Calculated properties

Hf₂N₂Se (space group C2/m) was studied in PET-OMat-S (machine-learned potential), where its cell volume V equals 151.2 Å³ and its number of formula units Z equals 2.
Within PBEsol+D3, Sr₂BaAs₂ (space group P3̄m1) is found to have a unit cell volume (5 atoms) of 169.0 Å³.
Tl₃Mg₄Gd (space group P4/mmm) was studied in r²SCAN, where its unit-cell volume (Z = 1) equals 197.7 Å³.
Within HSE06, SnPbSr₂O (space group P4/mmm) is found to have a unit cell volume of 131.6 Å³, a number of formula units Z of 1 and a volume per atom of 26.31 Å³.
Within SevenNet-l3i5 (machine-learned potential), Sn₄PtIrSr₂ (space group Amm2) is found to have a unit cell volume of 405.2 Å³ and a number of atoms in the cell of 16.
FeCa₄O₅ (space group C2/m) was studied in PBE+U, where its cell volume V equals 267.6 Å³, its number of formula units Z equals 2 and its volume per atom equals 13.38 Å³.
CoGeNS₂ (space group Pmm2) was studied in r2SCAN+rVV10, where its conventional cell volume (80 atoms) equals 1222 Å³.
Within EAM (force field), Ti₂Zr (space group I4/mmm) (remark: doubtful: it relaxed to a cell whose proportions differ from the given one's by over 8%) is found to have a cell volume (Z = 2) of 115.7 Å³.
Within EAM (force field), A15 Mo3Al (space group Pm-3n) is found to have a cell volume of 131.8 Å³ and a number of atoms in the cell of 8.
Within MACE-MPA-0 (machine-learned potential), Cr₂Zr₃C₂N₃ (space group R3m) is found to have a volume of the conventional unit cell (hexagonal axes) of 329.2 Å³ and a number of atoms in the cell of 30.
Within LDA, pyrite-type SiO₂ (space group Pa3̄) is found to have a cell volume (12 atoms) of 86.36 Å³.
NaGe30MoTe8Se24 (space group R3m) was studied in r2SCAN+rVV10, where its unit cell volume (hexagonal axes, Z = 3) equals 4662 Å³.
Within r2SCAN+U, Ta₇Cu₃O₁₉ (space group P6₃/mcm) is found to have a conventional cell volume of 661.2 Å³, a number of atoms in the cell of 58 and a volume per atom of 11.40 Å³.
MnRbTe₂ (space group I4̄m2) was studied in LDA, where its unit-cell volume equals 246.5 Å³, its number of atoms in the cell equals 8 and its volume per atom equals 30.81 Å³.
Within vdW-DF3-opt1, Zr2PtS6 (space group P-3m1) is found to have a volume of the conventional unit cell of 186.7 Å³, a number of atoms in the cell of 9 and a volume per atom of 20.74 Å³.
Within HSE06, Mg₃HgSeTe₃ (space group P3m1) is found to have a unit cell volume (8 atoms) of 257.9 Å³.
Ga4AsN3 (space group P-43m) was studied in PBEsol, where its unit cell volume equals 110.5 Å³ and its number of formula units Z equals 1.
CuAgOS (space group P2₁/m) was studied in r²SCAN, where its unit-cell volume equals 121.4 Å³, its number of atoms in the cell equals 8 and its volume per atom equals 15.17 Å³.
w-InN was studied in PBEsol, where its cell volume V (4 atoms) equals 61.59 Å³.
Within PBE+D3, ZrI₃ (space group Pmmn) is found to have a volume of the conventional unit cell (16 atoms) of 585.0 Å³.
ZrCa₃Ge₃TeO₁₄ (space group R3̄m) was studied in r²SCAN, where its cell volume (hexagonal axes) equals 735.2 Å³ and its number of formula units Z equals 3.
Cd₂Hf₃Ca₃C₂ (space group P4̄m2) was studied in PBEsol, where its volume of the conventional unit cell equals 206.3 Å³, its number of formula units Z equals 1 and its volume per atom equals 20.63 Å³.
Within r²SCAN, Ti₃CsO₆ (space group Cmcm) is found to have a unit-cell volume of 659.2 Å³, a number of atoms in the cell of 40 and a volume per atom of 16.48 Å³.
BeMg4Se5 (space group I-4) was studied in PBEsol, where its unit cell volume equals 480.2 Å³, its number of atoms in the cell equals 20 and its volume per atom equals 24.01 Å³.